First-principles data

orthorhombic NiSi [Pmmn] / DFT (PBEsol) / unit-cell volume (4 atoms) 45.20 Å³
Hf3Si5 [P-62m] / HSE06 hybrid DFT / unit-cell volume 130.2 Å³ / number of atoms in the cell 8
tetragonal TaPd [P4/nmm] / SevenNet-0 (machine-learned potential) / unit-cell volume 67.04 Å³ / number of atoms in the cell 4
orthorhombic PbSn3O8 [Cmmm] / MACE-MPA-0 (machine-learned potential) / unit-cell volume 314.4 Å³ / number of formula units Z 2